First-principles data

triclinic GaAlAu2SSe3 (P1) | GGA-PBEsol | volume of the conventional unit cell: 181.4 Å³ | number of formula units Z: 1
orthorhombic strontium cadmium oxide SrCd2O3 (Immm) | r²SCAN | unit cell volume (Z = 2): 179.2 Å³ | volume per atom: 14.93 Å³
berndtite (SnS2) (P-3m1) | LAK | cell volume V (Z = 1): 73.41 Å³
TaOsAs (F-43m) | GGA-PBE | volume of the unit cell: 218.6 Å³ | number of formula units Z: 4